DFT-r2SCAN run on YMnCoSi2 (P4/nmm), (001) facet finished: surface energy γ = 1.9 J m-2
DFT-r2SCAN run on HfTiO4 (P2_1), (001) facet finished: surface energy γ = 1.3 J m-2
HSE12 run on Pd3Bi (Pmma), (100) facet, d_slab = 7.0 Å (remark: doubtful: it includes the strain energy of another functional's geometry) finished: surface energy γ = 0.9 J m-2
DFT-r2SCAN run on HfSn (P2_13), (110) facet, Sn termination above HfSn finished: surface energy γ = 1.2 J m-2